Simulation summary

According to r2SCAN+rVV10, Br2Cl2Se [No. 121] has a unit cell volume (40 atoms) of 1184 Å³.
According to r²SCAN, Ag2ZnSiO4 [Pc] has a unit cell volume of 207.7 Å³ and a number of atoms in the cell of 16.
At the r²SCAN level, Ni5Ti6Zn [No. 12] shows a unit cell volume of 328.6 Å³ and a number of formula units Z of 2.
At the r²SCAN level, CsSc2Te2Th [No. 123] shows a unit cell volume (6 atoms) of 183.5 Å³.
According to PBEsol, AuMgPtRh [No. 47] has a unit cell volume (4 atoms) of 60.79 Å³.
At the SCC-DFTB (tight binding) level, face-centered cubic silver shows a unit cell volume of 77.06 Å³, a number of atoms in the cell of 4 and a volume per atom of 19.27 Å³.
According to HSE12, Sc2HfTe4 [Cmmm] has a unit cell volume of 386.0 Å³, a number of formula units Z of 2 and a volume per atom of 27.57 Å³.
According to MS2, NdB6 [Pm-3m] has a unit cell volume (Z = 1) of 69.44 Å³.
According to PET-OMat-S (machine-learned potential), HfSn3S8 [R-3m] has a unit cell volume (hexagonal axes, 36 atoms) of 870.1 Å³ and a volume per atom of 24.17 Å³.
At the r²SCAN level, YTi2Rh3 [P4/mmm] shows a unit cell volume (Z = 1) of 98.90 Å³ and a volume per atom of 16.48 Å³.
According to r²SCAN, potassium metagallate [No. 33] has a unit cell volume (Z = 4) of 244.6 Å³.
At the r2SCANh level, As8MgO32Sr3Zr4 [No. 8] shows a unit cell volume of 1391 Å³, a number of formula units Z of 2 and a volume per atom of 14.49 Å³.
According to PET-OMAD-S (machine-learned potential), Mg3NF3 [Pm-3m] has a unit cell volume of 75.04 Å³ and a number of atoms in the cell of 7.
At the r²SCAN level, GeO21Sr7Ti6 [No. 148] shows a unit cell volume (hexagonal axes) of 1237 Å³ and a number of atoms in the cell of 105.
According to r2SCAN+U, Mo2O4(P2O7) [Cc] has a unit cell volume (60 atoms) of 818.4 Å³.
At the PBE+D3(BJ) level, SSe3Sn2 [No. 156] shows a unit cell volume of 296.1 Å³ and a number of atoms in the cell of 12.